Computed values

| formula | symmetry | system | functional | result | expt. |
|---|---|---|---|---|---|
| SnPtLa | F4̄3m | - | r²SCAN | mass density 9.29 g/cm3; cohesive energy 5.31 eV atom⁻¹; total DOS at the Fermi energy 1.463 per eV per atom | - |
| fcc lanthanum | Fm3̄m | +1% equibiaxial strain in (001) | PBEsol | mass density 6.829 g/cm3; average nearest-neighbour interatomic distance 3.619 Å; min. La–1NN distance 3.619 Å; longest La–X distance (X = first-shell neighbor) 3.648 Å; out-of-plane strain normal to (001) -0.596 % | unstrained La (fcc, Fm-3m): density = 6.15 g/cm³ (293 K) |
| vacancy-ordered double perovskite Rb2PdCl6 | Fm-3m | - | r²SCAN+rVV10 | mass density 3.47 g/cm3; energy above the convex hull of competing phases -80 meV per atom; cohesive energy 3.05 eV atom⁻¹ | - |
| TlBC₄N₄ (thallium tetracyanoborate) | I4₁/a | - | r²SCAN | mass density 2.98 g/cm3; energy above the convex hull of competing phases 487 meV per atom; cohesive energy 5.58 eV atom⁻¹ | density = 2.895 g/cm³ (tetragonal, calculated from X-ray cell) |
| NaAuI₄O₁₂ | P1 | - | PBE | mass density 4.95 g/cm3; energy above the convex hull of competing phases 6 meV per atom; cohesive energy 3.00 eV atom⁻¹ | - |
| Fe5CoP3 | Amm2 | - | r²SCAN | mass density 7.31 g/cm3; energy above the convex hull of competing phases 13 meV per atom; cohesive energy 4.59 eV atom⁻¹; total DOS at the Fermi energy 0.34 per eV per atom | - |
| FeK₄Te₃O₁₂ | R3m | - | r²SCAN | mass density 4.58 g/cm3; energy above the convex hull of competing phases 74 meV per atom; cohesive energy 3.87 eV atom⁻¹ | - |
| SiBO₃Cl | P3̄ | - | vdW-DF-cx | mass density 1.89 g/cm3; energy above the convex hull of competing phases 40 meV per atom | - |
| AlTa₃C₂ MAX phase | - | - | r²SCAN | mass density 12.45 g/cm3; energy above the convex hull of competing phases -15 meV per atom; cohesive energy 7.77 eV atom⁻¹; total DOS at the Fermi energy 0.07 per eV per atom | density = 12.2 g/cm³ (theoretical density from lattice parameters) |
| AlFe₂Sr₃O₈ | Pmmm | - | r²SCAN | mass density 5.20 g/cm3; energy above the convex hull of competing phases 59 meV per atom; cohesive energy 5.52 eV atom⁻¹; total DOS at the Fermi energy 0.12 per eV per atom | - |
| NbFeLaNaO₆ | P2₁ | - | r²SCAN+U | mass density 5.55 g/cm3; energy above the convex hull of competing phases -1 meV per atom | - |
| OsMnSr₂O₆ | I4/m | - | r²SCAN | mass density 7.08 g/cm3; cohesive energy 5.53 eV atom⁻¹; total DOS at the Fermi energy 0.092 per eV per atom | - |
| InLuO₃ | Pnma | - | r²SCAN | mass density 8.90 g/cm3; energy above the convex hull of competing phases 77 meV per atom; cohesive energy 5.83 eV atom⁻¹ | InLuO3 (P63cm): density = 8.3 g/cm³ |
| CuBi₂KTe₄ | P2/m | - | r²SCAN+rVV10 | mass density 6.49 g/cm3; energy above the convex hull of competing phases 35 meV per atom; cohesive energy 2.95 eV atom⁻¹ | - |
| CeVO4 | I41/amd | - | PBE | mass density 4.81 g/cm3; energy above the convex hull of competing phases -95 meV per atom; cohesive energy 6.69 eV atom⁻¹; total DOS at the Fermi energy 0.95 per eV per atom | density = 4.76 g/cm³ (kusuite, tetragonal) |
| Re₃Zr₃Si₂P | P6̄2m | - | r²SCAN | mass density 10.74 g/cm3; energy above the convex hull of competing phases 33 meV per atom; cohesive energy 6.69 eV atom⁻¹; total DOS at the Fermi energy 0.15 per eV per atom | - |
| LaAuAl | P-62m | - | r²SCAN | mass density 8.59 g/cm3; energy above the convex hull of competing phases 25 meV per atom; cohesive energy 4.44 eV atom⁻¹; total DOS at the Fermi energy 0.41 per eV per atom | - |
| B2 InRh | - | - | PBEsol | mass density 11.15 g/cm3; average nearest-neighbour interatomic distance 2.762 Å; a-axis lattice constant 3.189 Å; average distance from the In site to its 8 nearest neighbors 2.762 Å | a = 3.2 Å (CsCl type (B2)) |
| AgTa₃ | Pm3̄m | - | PBEsol | mass density 15.58 g/cm3; average nearest-neighbour interatomic distance 2.905 Å; a-axis lattice constant 4.109 Å; average distance from the Ta site to its 12 nearest neighbors 2.905 Å | - |
| SnAgCs₂Cl₅ | Ima2 | - | r²SCAN | mass density 3.51 g/cm3; energy above the convex hull of competing phases 64 meV per atom; cohesive energy 3.10 eV atom⁻¹ | - |
| Be₃Co₄Si | Im3̄m | - | r²SCAN | mass density 6.74 g/cm3; cohesive energy 4.73 eV atom⁻¹; total DOS at the Fermi energy 0.32 per eV per atom | - |
| BeZrSi | P6̄m2 | without spin polarization | r²SCAN | mass density 4.88 g/cm3; cohesive energy 5.50 eV atom⁻¹; total DOS at the Fermi energy 0.105 per eV per atom | BeZrSi (filled NiAs type, P63/mmc): density = 4.95 g/cm³ (X-ray diffraction) |
| YRbTe₅ | P4bm | - | r²SCAN+rVV10 | mass density 5.56 g/cm3; energy above the convex hull of competing phases 136 meV per atom; cohesive energy 3.34 eV atom⁻¹ | - |
| Li(NH3)Br | P21/m | - | r²SCAN+rVV10 | mass density 2.31 g/cm3; energy above the convex hull of competing phases 20 meV per atom; cohesive energy 3.33 eV atom⁻¹ | - |
| CsAu4Sb2 | R-3m | - | r²SCAN+rVV10 | mass density 10.50 g/cm3; cohesive energy 3.27 eV atom⁻¹; total DOS at the Fermi energy 0.263 per eV per atom | - |
| Zn7BeSi4O16 | P2 | - | r²SCAN | mass density 4.56 g/cm3; energy above the convex hull of competing phases 34 meV per atom; cohesive energy 5.12 eV atom⁻¹ | - |
| ThRb₂Cl₆ | P3̄m1 | - | r²SCAN+rVV10 | mass density 3.70 g/cm3; energy above the convex hull of competing phases 40 meV per atom; cohesive energy 4.26 eV atom⁻¹ | - |
| InO(OH) (indium oxyhydroxide) | Pmn2₁ | - | r²SCAN | mass density 6.12 g/cm3; energy above the convex hull of competing phases -3 meV per atom; cohesive energy 4.18 eV atom⁻¹ | density = 6.25 g/cm³ (X-ray density) |
| TlBaBr3 | Pnma | - | r²SCAN+rVV10 | mass density 5.42 g/cm3; energy above the convex hull of competing phases 41 meV per atom; cohesive energy 3.68 eV atom⁻¹ | - |
| ordered CaSe₀.₇₅S₀.₂₅ | Pm3̄m | - | PBEsol | mass density 3.616 g/cm3; average nearest-neighbour interatomic distance 2.910 Å; a-axis lattice constant 5.820 Å; mean separation ⟨d⟩ between sulfur and its 6 closest neighbors 2.910 Å; mean separation ⟨d⟩ between selenium and its 6 closest neighbors 2.910 Å | - |
| Tl2MnO3 | P21/m | - | r²SCAN+U | mass density 7.15 g/cm3; energy above the convex hull of competing phases 22 meV per atom | - |
| CaSiB₂O₆ | R3̄ | - | r²SCAN | mass density 3.27 g/cm3; energy above the convex hull of competing phases 68 meV per atom; cohesive energy 6.52 eV atom⁻¹ | - |